Formula & Symmetry & System & Functional & Remark & Result \\
\hline
Co₂SnV (100) & #225 & terminated by 2 Co over VSn and, on the other side, terminated by VSn over 2 Co & r²SCAN & - & average surface energy 2.16 J/m²; directionally averaged mean tensile surface stress f 2.3 N/m \\
CrN₄Zn₃ & #31 & - & r²SCAN shifted to the HSE06 gap & - & a-axis refractive index at 589 nm 3.25; refractive index n along [010] at λ = 589 nm 3.27; refractive index for 589 nm light polarised parallel to the c-axis 3.39 \\
monoclinic Ge₂In₂O₇ & - & Co_Ge, 1 in 8 & r²SCAN+rVV10 & - & total spin moment per cell 5 Bohr magnetons; maximum local spin moment 3.092 Bohr magnetons \\
BiNa₂Se₃TeY & #6 & - & r²SCAN & doubtful & hole effective mass mh* harmonically averaged over directions 0.807 mₑ \\
CaIrNi₄ & #65 & - & r²SCAN & - & net magnetic moment μ 0.41 μB/atom \\
F₆IrNi & #163 & - & r²SCAN+U & - & 1D u_rms(Ni) at 0 K 0.041 Å; 1D u_rms(Ir) at 0 K 0.029 Å; 1D u_rms(F) at 0 K 0.061 Å \\
Cu₃InS₂ & #12 & - & PET-OMat-S (machine-learned potential) & without LO-TO splitting & top zone-centre optical mode 317 cm⁻¹ \\
a-Nb₁₈.₅Zr₁₁.₈O₆₉.₇ & - & - & r²SCAN & a learned potential made the glass & low-frequency dielectric constant 23.915 \\
BaGaPRh₂ & #107 & - & r²SCAN & - & mean Bader atomic volume of barium 26.3 Å3; mean Bader atomic volume of rhodium 19.0 Å3; mean Bader atomic volume of gallium 19.9 Å3; mean Bader atomic volume of phosphorus 19.3 Å3 \\
Ag₈Au₃ (100) & #12 & 8.7 Å film & AM05 & doubtful: it includes the strain energy of another functional's geometry & specific surface energy 1.34 J/m² \\
Ti4MoGa3 & I4/mmm & - & r²SCAN & - & bulk elastic modulus 143 GPa \\
GaSe(0001) [P6₃/mmc] on a tetragonal SnO₂(100) substrate & - & - & r²SCAN+rVV10 & - & interface separation energy 0.32 J/m²; minimum atom–atom distance between film and substrate 3.09 Å; interfacial dipole -0.80 eV \\
Zr3CBi & Cmcm & gap: HSE06 & Meep, on PBEsol & - & mask ΔBF between two pitches 7.7 nm; contrast of the reticle's dense line/space pattern 93.5 % \\
Pd3VSe4 & P-43m & - & r²SCAN+rVV10 & - & bulk modulus (K) 35.8 GPa \\
LuS₂Tl & #166 & p-type transport & HSE06 + spin-orbit coupling & - & S at carrier concentration 1e+18 cm⁻³ and T = 900 K 523 μV/K; S at carrier concentration 1e+19 cm⁻³ and T = 900 K 327 μV/K; S at carrier concentration 1e+20 cm⁻³ and T = 900 K 149 μV/K \\
AgCl₆CuMn & #163 & - & r²SCAN+U & - & on-site magnetic moment m_Ag -0.20 Bohr magnetons; on-site magnetic moment m_Cu -0.67 Bohr magnetons; on-site magnetic moment m_Mn 4.34 Bohr magnetons; on-site magnetic moment m_Cl -0.11 Bohr magnetons \\
Cr₂CuO₈Sr & #2 & - & r²SCAN & - & on-site magnetic moment m_Cu 0.67 Bohr magnetons \\
O₄TaV & #13 & at 600 K & r²SCAN+U & - & phonon frequency below which 50% of the heat is carried for a grain size of 100 nm 93 cm⁻¹; phonon frequency below which 90% of the heat is carried for a grain size of 100 nm 338 cm⁻¹ \\
MgAu6 & P4/mmm & - & r²SCAN & - & imaginary part of the dielectric constant due to interband transitions at 3 eV 8.0; imaginary part of the dielectric constant due to interband transitions at 5 eV 4.8 \\
Li4SnS4 & Pnma & - & r²SCAN & - & mh* (∥ c) 0.61 mₑ; m*h,b 2.1 mₑ; hole effective mass along [100] 2.9 mₑ \\
Bi₅CuS₈ & #5 & - & r²SCAN & - & E above hull 11 meV per atom; E_coh 3.18 eV atom⁻¹; theoretical density 6.54 g cm⁻³; E_form (SOC) -0.290 eV atom⁻¹ \\
SrMgS2O8 & P-3m1 & - & RS-DDH & - & calculated Eg 9.95 eV \\
Cu2NiS4 & Imma & - & r²SCAN & - & Cu 3d electron count per atom (filled states) 9.5; EF-referenced center of mass of the occupied Cu 3d partial DOS -3.17 eV; Ni 3d electron count per atom (filled states) 8.5; EF-referenced center of mass of the occupied Ni 3d partial DOS -3.10 eV; S 3p electron count per atom (filled states) 4.6; EF-referenced center of mass of the occupied S 3p partial DOS -3.88 eV \\
Cl₈Ga₂Mn & #12 & - & r²SCAN+U+rVV10 shifted to the HSE06 gap & - & direct-transition absorption onset at α = 1 × 10⁴ cm⁻¹ 5.40 eV; calculated optical absorption onset relative to Eg 0.45 eV; direct-transition absorption onset at α = 10 × 10⁴ cm⁻¹ 6.01 eV; linear absorption coefficient (direct transitions, 589 nm) 0.00 per μm; ideal solar cell efficiency for a 0.5 μm thick absorber with direct absorption only 0.0 % \\